Calculated properties

AK13 predicts that ordered Hg₀.₁₂₅Cd₀.₃₇₅Zn₀.₅Te in R3m, rhombohedral ([0001], [11̄00] shear strain component = +2.4%) has an electron effective mass of 0.15 mₑ. r2SCAN meta-GGA gives FeRh₄Ga₃ in P4/mmm, tetragonal a Fe 3d contribution to N(E_F) in states per eV per Fe atom of 0.55, a Rh 4d contribution to N(E_F) in states per eV per Rh atom of 0.32, a Ga 4s contribution to N(E_F) in states per eV per Ga atom of 0.009 and a Ga 4p contribution to N(E_F) in states per eV per Ga atom of 0.090. HSE06 hybrid DFT predicts that γ-TeO₂ has a calculated energy band gap of 4.25 eV. Experimentally, TeO2 (amorphous) has an optical gap of 3.79 eV (UV optical absorption). r2SCAN meta-GGA gives SrMg₃Zn₃ in P6₃/m, hexagonal an average Bader volume of Sr of 18.9 Å^3, an average Bader volume of Mg of 12.1 Å^3 and an average Bader volume of Zn of 33.1 Å^3. r2SCAN+rVV10 predicts that ordered CsBr₀.₅Cl₂.₅ (201̄) in P2₁/m, monoclinic (remark: perhaps lowered by a distortion) has a specific surface energy of 0.23 J/m². DFT (PBEsol) gives CaScPt₂Al in I4̄m2, tetragonal a calculated energy band gap of 0.00 eV. HSE06 hybrid DFT predicts that Mg4Zn7O11 in Cc has a calculated energy band gap of 3.41 eV. r2SCAN meta-GGA gives Mg₃FePt₄ in P4/mmm, tetragonal a Fe 3d electron count per atom (filled states) of 6.4, a centre of gravity of the occupied Fe 3d states with respect to the Fermi energy of -4.02 eV, a Pt 5d electron count per atom (filled states) of 9.3 and a centre of gravity of the occupied Pt 5d states with respect to the Fermi energy of -3.48 eV. DFT (PBEsol) gives Zr3NiPdCuAl3 in P-6 a lowest zone-centre optic mode frequency (negative when imaginary) of 128.7 1/cm, a basal-plane ρ_e-ph at room temperature of 114.4 μΩ cm, a c-axis resistivity due to electron-phonon scattering at room temperature of 36.02 μΩ cm, an electron-phonon mass enhancement parameter λ of 0.360 and an electron mean free path λ (300 K) of 4.304 nm. r2SCAN meta-GGA predicts that Cr₂FeRh₉ in P4/mmm, tetragonal has a magnetic moment of 0.01 Bohr magnetons per atom. r2SCAN meta-GGA gives Sc₃Cu₄Ge₂Si₂ in Immm, orthorhombic a (ρλ)_max (worst transport axis) of 46.9 ×10⁻¹⁶ Ω m². HSE06 with spin–orbit coupling gives AlSb/In0.625Al0.25Ga0.125As0.5625Sb0.4375 on GaSb(001) a CBM of the second layer relative to the first layer of -0.847 eV, a VBM of the first layer relative to the second layer of -0.032 eV, a calculated band gap E_g of the first layer of 1.456 eV and a calculated band gap E_g of the second layer of 0.577 eV. r2SCAN+rVV10 with HSE06 band edges gives a sulfur vacancy (V(S)) in ordered MgTe₀.₂₅Se₀.₅S₀.₂₅ in P4̄m2, tetragonal a zero-phonon line for electron capture in charge state +1 of 1.66 eV, a reorganisation energy λ for electron capture by a centre of charge +1 of 0.89 eV, an average vibrational quantum for electron capture by a centre of charge +1 of 22 meV, a S (Huang–Rhys, lower bound) for e⁻ capture at q = +1 of 40.1, a classical barrier for nonradiative electron capture in the +1 charge state of 0.17 eV and a vertical emission energy for radiative electron capture by the +1 state of 0.78 eV. r2SCAN+U gives PbCo(SeO₄)₂ in C2/m, monoclinic an electron density-of-states effective mass of 0.65 mₑ, an electron effective density of states (Nc) at room temperature of 1.3e+19 per cm³, a splitting between the lowest CB and the next like-spin CB of 0.20 eV, an effective mass of holes of 10 mₑ, a valence band DOS mass of 13 mₑ and a hole effective density of states (Nv) at room temperature of 1.2e+21 per cm³. HSE06 hybrid DFT predicts that Ag₂NiRhO₄ in P2/m, monoclinic has a calculated energy gap for one spin direction of 2.36 eV. r2SCAN meta-GGA gives Y₄RhAu₃ in P4/mmm, tetragonal a CIE 1976 lightness of 69, a colour parameter a* of 11, a CIELAB b* of 11 and a C* of 16.